According to rigid-ion Morse (force field), Zn2SnO4 [Cmmm] has a minimum optical phonon frequency ω_min at the Γ point (imaginary modes negative) of 83.53 cm⁻¹. At the r²SCAN+rVV10 level, P63/mmc LaSeF(10-10) on Pc Ag2ZnSiS4(010) shows an interface separation energy of 0.407 J m⁻², a shortest interfacial contact distance of 2.03 angstrom and a dipole potential step across the interface of -0.934 eV. At the HSE06+SOC level, holes in ZnPt3O6 [Cmmm] shows a S at carrier concentration 1e+18 cm⁻³ and T = 900 K of 637 μV/K, a S at carrier concentration 1e+19 cm⁻³ and T = 900 K of 528 μV/K, a S at carrier concentration 1e+20 cm⁻³ and T = 900 K of 329 μV/K and a S at carrier concentration 1e+21 cm⁻³ and T = 900 K of 118 μV/K. At the PBEsol+DMFT level, NbSnS2Se2 [P-3m1] (-2.4% biaxial strain in the (0001) plane) shows a largest lasting magnetic moment of any d shell in the paramagnetic regime of 0.182 μ_B, a largest instantaneous d-shell moment m_inst of 1.710 μ_B and a mass enhancement factor of 1.134.